Q: What does DD-RSH-CAM give for a vacant sulfur site (VS) in chalcopyrite AgGaS<sub>2</sub>?
A: The ZPL position for hole capture by a center of charge -1 is 2.35 eV, the reorganisation energy λ for hole capture by a centre of charge -1 is 0.37 eV, the mean phonon energy E<sub>ph</sub> for capture of a hole by the -1 charge state is 28 meV, the Huang–Rhys factor S (lower bound, hole capture, q = -1) is 13.5, the classical barrier for nonradiative hole capture in charge state -1 is 2.63 eV and the photoluminescence peak energy for radiative recombination of a valence-band hole with the defect in charge state -1 is 1.98 eV.

Q: What does r2SCAN with HSE06 band edges give for a vacant vanadium site (Va<sub>V</sub>) in BaZn<sub>3</sub>V<sub>2</sub>O<sub>8</sub>(OH)<sub>2</sub> [R-3m] (remark: By its imaginary polar vibration the perfect crystal would distort at 0 K, and these numbers are for the undistorted form)?
A: The ZPL position for hole capture by a center of charge 0 is 2.54 eV, the reorganisation energy λ for hole capture by a centre of charge 0 is 2.08 eV, the mean phonon energy E<sub>ph</sub> for capture of a hole by the 0 charge state is 29 meV and the classical barrier for nonradiative hole capture in charge state 0 is 0.03 eV.

Q: What does r2SCAN with HSE06 band edges give for arsenic-site chlorine (ClAs) in cubic GaAs (remark: further charges may be stable)?
A: The ZPL position for hole capture by a center of charge 0 is 0.94 eV and the classical barrier for nonradiative hole capture in charge state 0 is 0.00 eV.

Task: estimate the r2SCAN with HSE06 band edges result for a vacant strontium site (VSr) in SrMgNiH<sub>4</sub> [P2<sub>1</sub>3].
Answer: zero-phonon line (ZPL) for electron capture at q = -1 1.65 eV, lattice relaxation energy for electron capture by the -1 charge state 0.48 eV, average vibrational quantum for electron capture by a centre of charge -1 46 meV and vertical emission energy for radiative electron capture by the -1 state 1.16 eV

Q: What does r2SCAN with HSE06 band edges give for a La antisite on the Zn site (La_{Zn}) in AlZnLa3S7 [P63, #173]?
A: The ZPL position for hole capture by a center of charge 0 is 2.67 eV, the reorganisation energy λ for hole capture by a centre of charge 0 is 0.78 eV, the mean phonon energy E<sub>ph</sub> for capture of a hole by the 0 charge state is 25 meV, the Huang–Rhys factor S (lower bound, hole capture, q = 0) is 31.3, the classical barrier for nonradiative hole capture in charge state 0 is 1.14 eV and the photoluminescence peak energy for radiative recombination of a valence-band hole with the defect in charge state 0 is 1.89 eV.

Task: estimate the r2SCAN with HSE06 band edges result for a nitrogen self-interstitial (N<sub>i</sub>) in Mg<sub>2</sub>AsN<sub>3</sub> [Cmc2<sub>1</sub>] (remark: further charges may be stable).
Answer: zero-phonon line (ZPL) for electron capture at q = 0 1.78 eV, lattice relaxation energy for electron capture by the 0 charge state 0.99 eV, average vibrational quantum for electron capture by a centre of charge 0 83 meV, classical barrier for electron capture by multiphonon emission at a center of charge 0 0.16 eV, vertical emission energy for radiative electron capture by the 0 state 0.79 eV and luminescence band width at 300 K for capture of an electron by the defect with charge 0 0.70 eV

Task: estimate the r2SCAN with HSE06 band edges result for sulfur-site fluorine (FS) in KBi<sub>2</sub>CuS<sub>4</sub> [Cmc2<sub>1</sub>] (site 4a at 0 0.43 0.01).
Answer: ZPL position for hole capture by a center of charge -3 1.17 eV, reorganisation energy λ for hole capture by a centre of charge -3 0.47 eV, mean phonon energy E<sub>ph</sub> for capture of a hole by the -3 charge state 18 meV, Huang–Rhys factor S (lower bound, hole capture, q = -3) 26.2, classical barrier for nonradiative hole capture in charge state -3 0.25 eV and photoluminescence peak energy for radiative recombination of a valence-band hole with the defect in charge state -3 0.69 eV

Q: What does r2SCAN+rVV10 with HSE06 band edges give for F on O's site in C11H13ClN2O2 [P21] (site 2a at 0.41 0.21 0.93)?
A: The zero-phonon line (ZPL) for electron capture at q = +1 is 2.98 eV.

Q: What does r2SCAN+rVV10 with HSE06 band edges give for S on Cl's site in Rb2SeI2Cl4 [I4/m]?
A: The zero-phonon line (ZPL) for electron capture at q = 0 is 0.80 eV, the lattice relaxation energy for electron capture by the 0 charge state is 0.78 eV, the average vibrational quantum for electron capture by a centre of charge 0 is 19 meV, the HR factor S, lower limit (e⁻ capture, charge state 0) is 40.4 and the classical barrier for electron capture by multiphonon emission at a center of charge 0 is 0.00 eV.

Task: estimate the r2SCAN+rVV10 with HSE06 band edges result for magnesium-site vanadium in Rb<sub>2</sub>Mg<sub>5</sub>As<sub>4</sub> [Cmcm] (site 8f at 0 0.36 0.61).
Answer: zero-phonon line (ZPL) for electron capture at q = +1 1.34 eV, lattice relaxation energy for electron capture by the +1 charge state 0.27 eV, average vibrational quantum for electron capture by a centre of charge +1 29 meV, HR factor S, lower limit (e⁻ capture, charge state +1) 9.4, classical barrier for electron capture by multiphonon emission at a center of charge +1 1.07 eV and vertical emission energy for radiative electron capture by the +1 state 1.07 eV

Task: estimate the r2SCAN with HSE06 band edges result for magnesium on the tin site (MgSn) in MgSn<sub>2</sub>O<sub>3</sub> [Pnma] (site 4c at 0.27 0.25 0.5) (remark: further charges may be stable).
Answer: ZPL position for hole capture by a center of charge -2 1.30 eV, reorganisation energy λ for hole capture by a centre of charge -2 0.70 eV, mean phonon energy E<sub>ph</sub> for capture of a hole by the -2 charge state 28 meV, Huang–Rhys factor S (lower bound, hole capture, q = -2) 25.4, classical barrier for nonradiative hole capture in charge state -2 0.13 eV and photoluminescence peak energy for radiative recombination of a valence-band hole with the defect in charge state -2 0.60 eV

Q: What does r2SCAN with HSE06 band edges give for interstitial H in Ga4As3P [P-43m]?
A: The zero-phonon line (ZPL) for electron capture at q = 0 is 0.93 eV and the lattice relaxation energy for electron capture by the 0 charge state is 1.15 eV.

Task: estimate the r2SCAN with HSE06 band edges result for a vacant oxygen site (VO) in Ba<sub>2</sub>InGaO<sub>5</sub> [Imma] (site 8g at 0.25 0.01 0.25) (remark: further charges may be stable).
Answer: ZPL position for hole capture by a center of charge +1 1.94 eV, reorganisation energy λ for hole capture by a centre of charge +1 0.78 eV, mean phonon energy E<sub>ph</sub> for capture of a hole by the +1 charge state 45 meV, Huang–Rhys factor S (lower bound, hole capture, q = +1) 17.5, classical barrier for nonradiative hole capture in charge state +1 0.43 eV and photoluminescence peak energy for radiative recombination of a valence-band hole with the defect in charge state +1 1.16 eV

Task: estimate the r2SCAN with HSE06 band edges result for strontium-site lithium (LiSr) in ferroelectric SrBi<sub>2</sub>Ta<sub>2</sub>O<sub>9</sub>.
Answer: zero-phonon line (ZPL) for electron capture at q = 0 2.92 eV, lattice relaxation energy for electron capture by the 0 charge state 1.26 eV, average vibrational quantum for electron capture by a centre of charge 0 52 meV, HR factor S, lower limit (e⁻ capture, charge state 0) 24.0, classical barrier for electron capture by multiphonon emission at a center of charge 0 0.54 eV and vertical emission energy for radiative electron capture by the 0 state 1.66 eV

Q: What does r2SCAN+rVV10 with HSE06 band edges give for a vacant bismuth site (VBi) in Bi<sub>2</sub>AsS<sub>2</sub> [C2/m] (site 4i at 0.27 0 0.83) (remark: further charges may be stable)?
A: The ZPL position for hole capture by a center of charge 0 is 0.43 eV, the reorganisation energy λ for hole capture by a centre of charge 0 is 0.57 eV, the mean phonon energy E<sub>ph</sub> for capture of a hole by the 0 charge state is 8 meV, the Huang–Rhys factor S (lower bound, hole capture, q = 0) is 70.6 and the classical barrier for nonradiative hole capture in charge state 0 is 0.01 eV.

Q: What does r2SCAN+rVV10 with HSE06 band edges give for zirconium-site aluminum (AlZr) in CsKZrS<sub>3</sub> [C2/c]?
A: The zero-phonon line (ZPL) for electron capture at q = 0 is 1.91 eV, the lattice relaxation energy for electron capture by the 0 charge state is 1.08 eV, the average vibrational quantum for electron capture by a centre of charge 0 is 30 meV, the HR factor S, lower limit (e⁻ capture, charge state 0) is 35.8, the classical barrier for electron capture by multiphonon emission at a center of charge 0 is 0.16 eV and the vertical emission energy for radiative electron capture by the 0 state is 0.84 eV.